{"compound": "Ru2TiAl", "space_group": "P4/mmm", "method": "r²SCAN", "volume of the conventional unit cell (4 atoms) [Å³]": 55.20}
{"compound": "tetragonal YC2", "space_group": "I4/mmm", "method": "r²SCAN", "unit cell volume [Å³]": 83.57, "number of atoms in the cell": 6}
{"compound": "Ru2NiSi6", "space_group": "Immm", "method": "SevenNet-l3i5 (machine-learned potential)", "remark": "doubtful: it relaxed to a cell whose proportions differ from the given one's by over 8%", "unit cell volume [Å³]": 256.9, "number of atoms in the cell": 18}
{"compound": "Zr4Nb4SiGe3", "space_group": "I4mm", "method": "PBEsol", "cell volume V (24 atoms) [Å³]": 434.5, "volume per atom [Å³]": 18.10}
{"compound": "AlPb3", "space_group": "Pm-3m", "method": "PBEsol", "conventional cell volume [Å³]": 110.3, "number of atoms in the cell": 4}
{"compound": "K2TiBr4I2", "space_group": "C2/m", "method": "r²SCAN", "unit cell volume [Å³]": 628.3, "number of atoms in the cell": 18}
{"compound": "K2LiVO4", "space_group": "C2", "method": "PBE", "unit cell volume [Å³]": 356.6, "number of formula units Z": 2, "volume per atom [Å³]": 22.29}
{"compound": "Sr2PtZn3Sn4", "space_group": "P-4m2", "method": "r²SCAN", "unit-cell volume [Å³]": 240.3, "number of formula units Z": 1, "volume per atom [Å³]": 24.03}
{"compound": "Be6CdHgS8", "space_group": "F-43m", "method": "PBEsol", "cell volume [Å³]": 1065, "number of formula units Z": 4, "volume per atom [Å³]": 16.65}
{"compound": "stannite Cu2ZnGeS4", "space_group": "I-42m", "method": "BEEF-vdW", "cell volume V (16 atoms) [Å³]": 312.0}
{"compound": "PbC2O4", "space_group": "P-1", "method": "rev-vdW-DF2", "unit cell volume [Å³]": 184.3, "number of atoms in the cell": 14}
{"compound": "Sr3Mn2ScO9", "space_group": "P-3m1", "method": "r2SCAN+U", "conventional cell volume (Z = 1) [Å³]": 177.4}
{"compound": "Al4N2AsSb", "space_group": "Pmm2", "method": "r²SCAN", "cell volume [Å³]": 132.8, "number of atoms in the cell": 8}
{"compound": "GaAlNP", "space_group": "P3m1", "method": "r²SCAN", "unit cell volume [Å³]": 121.6, "number of formula units Z": 2}
{"compound": "TiV3C4", "space_group": "Pm-3m", "method": "PET-OMAD-S (machine-learned potential)", "unit cell volume [Å³]": 71.94, "number of atoms in the cell": 8, "volume per atom [Å³]": 8.992}
{"compound": "AgAlSeSO8", "space_group": "Cm", "method": "HSE06", "unit cell volume [Å³]": 320.9, "number of atoms in the cell": 24}
{"compound": "Fe2P", "space_group": "Fm-3m", "method": "r²SCAN", "remark": "doubtful", "volume of the conventional unit cell (12 atoms) [Å³]": 140.1, "volume per atom [Å³]": 11.68}
{"compound": "CrRu3", "space_group": "Pmm2", "method": "MS-PBEl", "conventional cell volume (Z = 1) [Å³]": 51.96}
{"compound": "NaLaHf2O6", "space_group": "Amm2", "method": "PBE", "unit cell volume [Å³]": 278.6, "number of atoms in the cell": 20}
{"compound": "CaTiGa", "space_group": "P4/nmm", "method": "PBEsol", "volume of the conventional unit cell (6 atoms) [Å³]": 134.3, "volume per atom [Å³]": 22.38}
{"compound": "cubic NbC", "method": "rSCAN", "unit-cell volume (8 atoms) [Å³]": 89.14}
{"compound": "Mg3Zn2O5", "space_group": "C2/m", "method": "r²SCAN", "conventional cell volume [Å³]": 189.3, "number of atoms in the cell": 20}
{"compound": "Hf4Ag3PdCu4", "space_group": "Cmmm", "method": "PET-MAD-S 1.6 (machine-learned potential)", "unit cell volume [Å³]": 793.7, "number of formula units Z": 4}
{"compound": "Ga6AsP5", "space_group": "C222", "method": "PBEsol", "cell volume V (Z = 2) [Å³]": 491.6}
{"compound": "HgTiO3", "space_group": "R-3c", "method": "PBE", "volume of the unit cell (hexagonal axes, 30 atoms) [Å³]": 352.5, "volume per atom [Å³]": 11.75}
{"compound": "Sr2RhH6", "space_group": "Fm-3m", "method": "r²SCAN", "volume of the unit cell (36 atoms) [Å³]": 437.8}
{"compound": "Sn3Si", "space_group": "P-4m2", "method": "PBEsol", "volume of the unit cell [Å³]": 122.9, "number of formula units Z": 1, "volume per atom [Å³]": 30.72}
{"compound": "MnGa14SiAs16", "space_group": "Cm", "method": "r²SCAN", "unit cell volume [Å³]": 1457, "number of formula units Z": 2}
{"compound": "hcp Pd", "method": "MS2", "volume of the unit cell (2 atoms) [Å³]": 29.32}
{"compound": "AlP3", "space_group": "R-3m", "method": "PBEsol", "unit-cell volume (hexagonal axes) [Å³]": 396.2, "number of formula units Z": 6, "volume per atom [Å³]": 16.51}
{"compound": "SbNiF6", "space_group": "R-3", "method": "r²SCAN", "unit cell volume (hexagonal axes) [Å³]": 330.9, "number of formula units Z": 3}
{"compound": "HgSe3", "space_group": "C2", "method": "r2SCAN+rVV10", "cell volume V (Z = 4) [Å³]": 422.2, "volume per atom [Å³]": 26.39}